Computed values

[r²SCAN] skutterudite BaFe4Sb12: magnitude of m_s(Fe) with SOC = 1.49 Bohr magnetons
[HSE06 with spin–orbit coupling] InGa4Sb5 (space group R3m), electrons: peak thermoelectric power factor per relaxation time at 300 K for a thermopower magnitude of 100 μV/K or more = 0.68 ×10¹⁰ W/(m K² s), peak thermoelectric power factor per relaxation time at 600 K for a thermopower magnitude of 100 μV/K or more = 29 ×10¹⁰ W/(m K² s)
[HSE06 with spin–orbit coupling] Mg2TaN3 (space group #15), valence-band holes: maximum PF/τ at 300 K = 3.7 ×10¹⁰ W/(m K² s), maximum PF/τ at 600 K = 11 ×10¹⁰ W/(m K² s), maximum PF/τ at 900 K = 25 ×10¹⁰ W/(m K² s)
[r2SCAN+U] YMoO4 (space group #15): EFG V_zz (Y) = -3.91 ×10²¹ V/m², Y quadrupolar asymmetry parameter η_Q = 0.92, EFG V_zz (Mo) = 2.58 ×10²¹ V/m², Mo quadrupolar asymmetry parameter η_Q = 0.64, Mo NQCC (absolute value) = 1.37 MHz, highest pure quadrupole resonance frequency of molybdenum = 0.386 MHz
[r2SCAN+rVV10 with HSE06 band edges] hexagonal AuSn(10-10) contact on cubic MgAl2O4(100) (remark: this method failed a lab check: a barrier's change between two metals on one substrate): barrier height Φ_Bn = 2.85 eV, barrier height Φ_Bp = 4.42 eV
[r2SCAN with HSE06 band edges] α-CaSiN2, Ni atom occupying a Ca lattice site (NiCa), Wyckoff 8c, x = 0.24, y = 0.51, z = 0.57 (remark: further charges may be stable): no-phonon line energy for electron trapping by the defect in charge state 0 = 2.60 eV, reorganisation energy λ for electron capture by a centre of charge 0 = 0.82 eV, ⟨ħω⟩ (e⁻ capture, initial q = 0) = 66 meV, classical electron capture barrier for charge state 0 = 0.97 eV, photoluminescence peak energy for radiative recombination of a conduction-band electron with the defect in charge state 0 = 1.78 eV, luminescence band width at 300 K for capture of an electron by the defect with charge 0 = 0.59 eV
[r²SCAN] Sr3In2Ge (space group Cmcm): Ge NQCC (absolute value) = 32.0 MHz, highest pure quadrupole resonance frequency of germanium = 5.25 MHz
[HSE06 with spin–orbit coupling] GaAs/In0.5Al0.125Ga0.375P heterojunction, strained to GaAs (001): band offset CBM(In0.5Al0.125Ga0.375P) − CBM(GaAs) = 0.242 eV, band offset VBM(GaAs) − VBM(In0.5Al0.125Ga0.375P) = 0.532 eV, calculated energy gap of GaAs = 1.304 eV, calculated energy gap of In0.5Al0.125Ga0.375P = 2.077 eV
[r2SCAN+rVV10] a-TiO2-ZrO2 (molar ratio 65:35) (remark: a learned potential made the glass): mass density (ρ) = 4.53 g/cm^3
[r²SCAN] alpha-LiUO2(PO4): single-crystal elastic constant C44 = 25.5 GPa, single-crystal elastic constant C55 = 49.8 GPa, single-crystal elastic constant C66 = 19.9 GPa, single-crystal elastic constant C14 = -9.6 GPa, single-crystal elastic constant C15 = 0.1 GPa, single-crystal elastic constant C16 = 8.0 GPa
[r2SCAN with spin–orbit coupling] Tl2Au2P2Se6 (space group #12) (remark: The undoped crystal's own electrons and holes change the coefficient by 10 μV/K or more up to 10¹⁸ per cm³ at 900 K, and the second set's often at heavier doping and lower temperature too. Those values hang on the gap, and on giving electrons and holes the same relaxation time. r2SCAN usually makes a gap too narrow. HSE06 gives these bands a gap of 1.55 eV): σ/τ (undoped, best-conducting axis, 600 K) = 0.00028 ×10¹⁸ per Ω m s, σ/τ (undoped, best-conducting axis, 900 K) = 0.019 ×10¹⁸ per Ω m s, undoped conductivity-to-relaxation-time ratio in the second most conductive principal direction at 600 K = 0.00015 ×10¹⁸ per Ω m s, undoped conductivity-to-relaxation-time ratio in the second most conductive principal direction at 900 K = 0.0091 ×10¹⁸ per Ω m s, σ_3/τ (undoped, 600 K) = 0.00011 ×10¹⁸ per Ω m s, σ_3/τ (undoped, 900 K) = 0.0071 ×10¹⁸ per Ω m s
[r²SCAN] Ba2Au3Zn4Sn (space group #115) (remark: metallic, and in good metals electrons carry most of the heat): K/G = 3.80, v_l = 3.07 km s⁻¹, transverse elastic wave velocity v_t = 1.35 km s⁻¹, mean sound velocity v_m = 1.53 km s⁻¹, T_Debye = 159 K, amorphous limit of the lattice thermal conductivity = 0.39 W/(m K)
[HSE] ordered In0.125Al0.875As (space group #25), Zn atom occupying an In lattice site (ZnIn), sublattice concentration 1/4: calculated largest eigenvalue gap in the neighborhood of the Fermi level = 1.814 eV, calculated ε(lowest unoccupied) − ε(highest occupied) = 0.000 eV
[r2SCAN+rVV10] C12H18N2Zn (space group #2): ΔE_hull = 135 meV atom⁻¹, crystal binding energy relative to isolated atoms = 4.50 eV atom⁻¹, calculated density = 1.48 g/cm^3
[AM05] (100) TaRh2Ni surface (space group #139), slab thickness = 3.9 Å: calculated energy gap = 0.00 eV
[r²SCAN] LaRh5 (space group Imma): ΔH_f = -0.34 eV atom⁻¹
[r²SCAN] Ti5Pd4Cu (space group #47): N_3d(E_F) of Ti in states/(eV·Ti atom) = 1.11, N_4d(E_F) of Pd in states/(eV·Pd atom) = 0.25, N_3d(E_F) of Cu in states/(eV·Cu atom) = 0.16
[HSE] rock-salt ScS, +3.6% axial strain in the [110] direction: lowest zone-center optical phonon frequency (negative if imaginary) = 310.9 cm-1
[GGA-PBEsol] BSb3N (space group P321): calculated density = 5.79 g/cm^3, density of states at the Fermi level = 0.35 per eV per atom
[r2SCAN+DMFT at 600 K with a fixed double counting] Sr2HfVC2N2 (space group P63/mmc), double counting: fixed, bands: r2scan, kelvin: 600: magnetic-ion character at the poorer band edge in DMFT, set to 0 if gapless or if a wide band determines the gap = 0.00 %
[GGA-PBEsol] Ta6WPd (space group I4/mmm) (remark: without LO-TO splitting): highest-frequency Γ mode without LO–TO splitting = 191 cm-1
[r²SCAN] SrFePdP (space group P4/nmm): mean Fe spin magnetic moment including the spin polarization it induces = 2.59 Bohr magnetons
[r2SCAN+rVV10] CdBeTe2 (space group #26), absolute temperature 300 K: frequency ω at which the normalized cumulative κ_L reaches 50% = 31 cm-1, frequency ω at which the normalized cumulative κ_L reaches 90% = 86 cm-1
[r2SCAN+rVV10] BaCuSb (space group I41md): EFG V_zz (Ba) = -5.71 ×10²¹ V/m², Ba quadrupolar asymmetry parameter η_Q = 0.57, Ba NQCC (absolute value) = 32.6 MHz, highest pure quadrupole resonance frequency of barium = 17.1 MHz, EFG V_zz (Cu) = 9.34 ×10²¹ V/m², Cu quadrupolar asymmetry parameter η_Q = 0.05